compound  space group  method  remark  result
IrMnMoTa  #215  r²SCAN  doubtful  unit cell volume 245.1 Å³; number of formula units Z 4; volume per atom 15.32 Å³
GeSc  #11  vdW-DF2  -  cell volume V (Z = 2) 82.55 Å³
Al2Se3TeZn  #1  r²SCAN+rVV10  -  unit cell volume 178.2 Å³; number of formula units Z 1
BrCl3Zn2  #42  HSE06+D3(BJ)  -  conventional cell volume 1195 Å³; number of formula units Z 8
NTa  #194  GGA-PBE  -  conventional cell volume (Z = 2) 42.95 Å³; volume per atom 10.74 Å³
Zn2SnGeO6  R3  r²SCAN  -  cell volume V (hexagonal axes, 30 atoms) 310.5 Å³
SiTi2Zr  #63  r²SCAN  -  unit cell volume 282.4 Å³; number of atoms in the cell 16; volume per atom 17.65 Å³
Mg2SSe  P-4m2  AM05  -  unit cell volume (4 atoms) 99.82 Å³
Rh2SnTi  #139  MS1  -  unit-cell volume (8 atoms) 123.3 Å³; volume per atom 15.41 Å³
Ca5CuO6  C2/m  r²SCAN+U  -  unit cell volume (24 atoms) 313.7 Å³
AgIn3K2Se6  #15  GGA-PBEsol  -  cell volume V 2864 Å³; number of formula units Z 8; volume per atom 29.83 Å³
CaCdSn  #194  GGA-PBEsol  -  cell volume (Z = 2) 153.4 Å³
Cs2HgPbCl6  Fm-3m  r²SCAN  -  unit-cell volume 1324 Å³; number of formula units Z 4; volume per atom 33.09 Å³
Ta2CSb  P63/mmc  LDA  -  unit cell volume 122.1 Å³; number of atoms in the cell 8
hP12-B2W  #194  GGA-PBEsol  -  unit cell volume 108.7 Å³; number of formula units Z 4; volume per atom 9.057 Å³
HfLiPbRh  #216  SCAN  -  volume of the conventional unit cell 267.3 Å³; number of formula units Z 4
AuNa3Se2  #167  PBEsol+D3(BJ)  -  volume of the conventional unit cell (hexagonal axes, 36 atoms) 864.7 Å³
TlSbF6  R-3  PET-MAD-S 1.6 (machine-learned potential)  -  cell volume V (hexagonal axes, Z = 3) 388.2 Å³
Na2Yb7As6  R-3  GGA-PBE  -  unit cell volume (hexagonal axes, Z = 3) 1179 Å³; volume per atom 26.19 Å³
MnSiTa4  #124  r²SCAN  -  volume of the unit cell (12 atoms) 193.2 Å³
O3ScV  #148  CHGNet 0.3.0 (machine-learned potential)  -  unit-cell volume (hexagonal axes) 341.4 Å³; number of atoms in the cell 30
NbSn2TaY2  #115  HSE  -  volume of the unit cell 142.6 Å³; number of atoms in the cell 6
TiCoCuSn  F-43m  SCAN  -  cell volume V (16 atoms) 224.2 Å³
AuCd2CuPb2  #22  SevenNet-l3i5 (machine-learned potential)  -  unit cell volume (24 atoms) 564.1 Å³